Simulation summary

Ni2AuSn4 (R-3m), (10-11) surface, ending in Sn over Sn and Ni by r2SCAN -> electron work function 4.5 eV
MoZn6 (Fm-3m), (100) surface, ending in 4 Zn over MoZn2 by r2SCAN -> electron work function 3.8 eV
(1 1 0)-oriented RhCa surface (Pm-3m, no. 221) by r2SCAN -> electron work function 3.3 eV
(10-10)-oriented Ag₂LaLiP₂ surface (P-3m1, no. 164), 3.7 Å film by PBEsol (remark: doubtful) -> electron work function 4.0 eV
(1 1 1)-oriented AgPd₄Ca surface (F-43m, no. 216), terminated by a half-occupied layer of Ag, with Pd beneath by r2SCAN -> electron work function 3.9 eV
(10-12)-oriented GeV₂S₄ surface (P-3m1, no. 164) by r2SCAN -> electron work function 5.2 eV
(0001)-oriented hexagonal Fe₇C₃ surface, terminated by 4 Fe, with 3 Fe beneath by r2SCAN -> electron work function 4.4 eV
NiPt2Ag (R-3m), (0001) surface, ending in Pt over Ni by r2SCAN -> electron work function 5.0 eV